DFT results

Q: What does AMSET without the carriers' screening of phonons (r2SCAN's bands fitted to HSE06's, with spin-orbit coupling) give for ordered SnSe0.5S0.5 [Pmc21] (temperature: 900, bands: hse06, carriers: electrons, doping: 19)?
A: The AMSET-predicted Seebeck coefficient α at 900 K for 10¹⁹ cm⁻³ electron doping is -354 uV/K.